Calculated properties

lithium nitrate (R-3c) by hybrid DFT (HSE06) → theoretical bandgap 5.2 eV
1T-palladium ditelluride by r2SCANh → theoretical bandgap 0.0 eV [experimental value: band gap = 0 eV (C6, a metal, no gap)]
Au2GeTe3 (Cmc21), on the lattice of Au2SiTe3 by HSE06+D3(BJ) → theoretical bandgap 0.6 eV
ordered Hf0.5Zr0.5O2 (Pmmn), 2 + 2 superlattice by PBE0 → theoretical bandgap 6.7 eV
Ag2Sb (Fm-3m) by DFT (r2SCAN) → theoretical bandgap 0.0 eV
Na3P3O9·6H2O (P-1) by hybrid DFT (HSE06) → theoretical bandgap 7.1 eV
Fe4IrRhSi2 (P-4m2) by hybrid DFT (HSE06) → theoretical bandgap 0.0 eV
MnGe3I8 (R-3m) by r2SCAN+U+rVV10 → theoretical bandgap 2.4 eV
AgHg2InBr4 (P1) by hybrid DFT (HSE06) → theoretical bandgap 1.5 eV
TiSnO4 (I41md) by hybrid DFT (HSE06) → theoretical bandgap 3.5 eV
B19 WIr, -1.5% biaxial strain in the (010) plane by hybrid DFT (HSE06) → theoretical bandgap 0.0 eV
rhombohedral antimony triiodide, on the r2SCAN+rVV10 structure by CAM-B3LYP → theoretical bandgap 5.0 eV [experimental value: band gap = 2.3 eV]
NdCu4Ag (F-43m) by DFT (r2SCAN) (remark: 4f levels left out) → theoretical bandgap 0.0 eV
P (C2/m) by GW (G₀W₀@r2SCAN) → theoretical bandgap 4.2 eV [experimental value: P (black phosphorus): band gap = 0.3 eV (layered)]
LiInAs2O7 (C2) by hybrid DFT (HSE06) → theoretical bandgap 4.8 eV
HfPdAgAl (F-43m) by hybrid DFT (HSE06) → theoretical bandgap 0.0 eV
NaGeBO4 (I-4) by DFT (r2SCAN) → theoretical bandgap 5.3 eV
Ge2SnN4 (R3m) by vdW-DF3-opt2 → theoretical bandgap 1.0 eV
GaSeF (P63mc) by DFT (r2SCAN) → theoretical bandgap 0.9 eV
La2RhGa3 (Cm) by DFT (r2SCAN) → theoretical bandgap 0.0 eV
Nd2Ge3O9 (P-1) by DFT (r2SCAN) (remark: 4f levels left out) → theoretical bandgap 3.9 eV
Zn3SeS2 (Cc), start: r²SCAN by GW (G₀W₀@r2SCAN) → theoretical bandgap 3.3 eV
NaZnZr2F11 (C2/m) by hybrid DFT (HSE06) → theoretical bandgap 8.2 eV
Pt2Au3 (R-3m), -2% biaxial strain in the (0001) plane by r2SCAN+rVV10 → theoretical bandgap 0.0 eV
kieserite-type CoSO4·H2O by hybrid DFT (HSE06) → theoretical bandgap 4.9 eV
C14H14Cl2HgN2O (P-1) by DD-r2SCANH → theoretical bandgap 4.3 eV
germanium by hybrid DFT (HSE06) → theoretical bandgap 0.7 eV
Ba5P2O2 (Fmmm) by r2SCAN+rVV10 → theoretical bandgap 1.0 eV
MoNi3 (R-3m), on the lattice of MoPd3 by hybrid DFT (HSE06) → theoretical bandgap 0.0 eV
Ag5Al3 (C2/m), (100) surface, 4.6 Å film by hybrid DFT (HSE06) → theoretical bandgap 0.0 eV
Ba6RhSe2I3 (C2/m) by hybrid DFT (HSE06) → theoretical bandgap 0.0 eV
Ca3Zn3Te2O12 (Ia-3d) by DD-r2SCANH with spin-orbit coupling → theoretical bandgap 5.6 eV